* AlGaN (Al fraction 0.8125)/AlGaN (Al fraction 0.5) heterojunction (substrate: AlN(0001)): HSE06+SOC (remark: this method failed a lab check: barrier for holes) band offset VBM(first layer) − VBM(second layer) -0.363 eV
* β-Al0.25In0.25Ga1.5O3/β-Al0.75In0.5Ga0.75O3 heterojunction (substrate: β-Al0.25In0.25Ga1.5O3(−201)): a dielectric-dependent hybrid+SOC (remark: this method failed a lab check: barrier for holes) band offset VBM(first layer) − VBM(second layer) -0.131 eV
* PbHfO3/Sr0.5Pb0.5HfO3 heterojunction (substrate: CaZrO3(001)): a dielectric-dependent hybrid+SOC band offset VBM(first layer) − VBM(second layer) 0.0749 eV, calculated band gap Eg of the first layer 3.08 eV, calculated band gap Eg of the second layer 3.92 eV
* Ge/Si0.5Ge0.40625Sn0.09375 on Ge(001): HSE06+SOC band offset VBM(first layer) − VBM(second layer) 0.255 eV, calculated band gap Eg of the first layer 0.716 eV, calculated band gap Eg of the second layer 0.768 eV